Calculated properties

Formula; Space group; Method; Remark; Result
tetragonal barium gold oxide BaAu2O2; I4_1/amd, No. 141; HSE06 hybrid DFT; -; volume of the conventional unit cell (Z = 4) 387.1 Å³
CeThCN; P4/mmm; r2SCAN meta-GGA; -; volume of the conventional unit cell (Z = 1) 71.92 Å³
C15 PrFe2; Fd-3m, No. 227; r2SCAN meta-GGA; -; "unit-cell volume (Z = 8) 428.2 Å³; volume per atom 17.84 Å³"
orthorhombic Lu2Cu2SrPbSe6; Amm2, No. 38; MACE-MPA-0 (machine-learned potential); -; "unit-cell volume 575.8 Å³; number of atoms in the cell 24"
La2RhGe; Amm2; r2SCAN meta-GGA; -; unit cell volume (Z = 2) 203.4 Å³
tetragonal lanthanum niobium silicide LaNbSi; P4/nmm, No. 129; r2SCAN+rVV10; -; volume of the unit cell (6 atoms) 138.5 Å³
tetragonal SnSi4Ge5; I-4, No. 82; GFN1-xTB (tight binding); -; "unit cell volume 476.9 Å³; number of formula units Z 2; volume per atom 23.85 Å³"
monoclinic yttrium scandium indium nitride YSc2InN4; P2/m, No. 10; r2SCAN meta-GGA; -; "volume of the unit cell 100.6 Å³; number of formula units Z 1"
WRe2Os2C2; P63/mmc; r2SCAN meta-GGA; -; "unit-cell volume 167.3 Å³; number of formula units Z 2"
orthorhombic TaMoRuCo4Rh; Amm2, No. 38; GGA-PBEsol; -; unit cell volume (Z = 2) 196.1 Å³
CdPb2Se3; P-3m1; SevenNet-l3i5 (machine-learned potential); -; "conventional cell volume 166.3 Å³; number of formula units Z 1"
tetragonal potassium strontium arsenide KSrAs; P4/nmm, No. 129; HSE06 hybrid DFT; -; "unit cell volume 230.1 Å³; number of atoms in the cell 6"
tetragonal intermetallic Fe2PtPd5; P4/mmm, No. 123; PET-OMat-S (machine-learned potential); -; cell volume (8 atoms) 117.7 Å³
NaFe4S4; Cm; r2SCAN+rVV10; -; "cell volume V 349.9 Å³; number of atoms in the cell 18; volume per atom 19.44 Å³"
orthorhombic PrO(NO3); Pcca, No. 54; r2SCAN+rVV10; -; "volume of the unit cell (24 atoms) 298.6 Å³; volume per atom 12.44 Å³"
trigonal Hf3GaCN; P-3m1, No. 164; r2SCAN meta-GGA; -; "conventional cell volume 174.5 Å³; number of formula units Z 2"
tetragonal Ca2FeO3Br; P4/nmm, No. 129; r2SCAN+D3(BJ); not the ground state; unit cell volume (Z = 2) 214.8 Å³
C4H6Se2; P21/c; r2SCAN+D3(BJ); -; "unit-cell volume 611.6 Å³; number of formula units Z 4"
FeCo3Ga4; P4/mmm; r2SCAN meta-GGA; -; "volume of the conventional unit cell 95.60 Å³; number of atoms in the cell 8"
Ta3V3N4; P4mm; PET-OMat-S (machine-learned potential); -; "unit cell volume 111.4 Å³; number of atoms in the cell 10"
orthorhombic Ag2MgGeS4; Fmm2, No. 42; GGA-PBEsol; -; cell volume V (32 atoms) 697.3 Å³
NaCl-type potassium bromide; -; WC; -; unit cell volume (Z = 4) 281.4 Å³
orthorhombic sodium aurate (NaAuO2); Cmcm, No. 63; GGA-PBEsol; -; "unit cell volume 239.6 Å³; number of formula units Z 4; volume per atom 14.97 Å³"
ThSi2-type barium digermanide; -; PBE0; -; conventional cell volume (12 atoms) 337.7 Å³
rhombohedral cesium neptunium tin selenide Cs3Np3SnSe8; R-3m, No. 166; r2SCAN+rVV10; -; "cell volume V (hexagonal axes, 45 atoms) 1571 Å³; volume per atom 34.92 Å³"
lutetium nickelate perovskite; P2_1/c, No. 14; r2SCAN+U; -; "volume of the unit cell 205.6 Å³; number of atoms in the cell 20; volume per atom 10.28 Å³"
triclinic sodium lithium tungsten oxide Na3LiWO5; P-1, No. 2; HSE06 hybrid DFT; -; unit-cell volume (20 atoms) 230.5 Å³
cubic magnesium iron hydride (Mg2FeH6); Fm-3m, No. 225; GGA-PBEsol; -; volume of the unit cell (Z = 4) 254.4 Å³
orthorhombic lead hafnium titanium oxide Pb3HfTi2O9; Cmmm, No. 65; SevenNet-l3i5+D3(BJ) (machine-learned potential); -; "conventional cell volume (Z = 2) 388.3 Å³; volume per atom 12.94 Å³"
orthorhombic RuPo2; Pnnm, No. 58; r2SCAN meta-GGA; -; "unit cell volume 155.8 Å³; number of atoms in the cell 6"
orthorhombic strontium cadmium germanide SrCdGe; Pnma, No. 62; r2SCAN+rVV10; -; unit-cell volume (Z = 4) 302.2 Å³
triclinic ZnB4Sb3; P1, No. 1; r2SCAN+rVV10; -; "volume of the conventional unit cell 865.9 Å³; number of atoms in the cell 48"